Simulation summary

Q: What does r2SCAN give for W2MnB2 (Immm)?
A: The interband ε2 (3 eV) is 16 and the interband ε2 (5 eV) is 13.

Q: What does r2SCAN give for Sr2AgAu3Ge4 (P-4m2)?
A: The interband ε2 (3 eV) is 10 and the interband ε2 (5 eV) is 6.9.

Q: What does r2SCAN give for Sr2AuSn3 (Fmmm)?
A: The interband ε2 (3 eV) is 13 and the interband ε2 (5 eV) is 5.0.

Q: What does r2SCAN give for Sr3Pt2P3 (Cmcm)?
A: The interband ε2 (0.5 eV) is 5.2, the interband ε2 (0.75 eV) is 11, the interband ε2 (1 eV) is 11, the interband ε2 (1.25 eV) is 11, the interband ε2 (1.5 eV) is 12 and the interband ε2 (2 eV) is 8.1.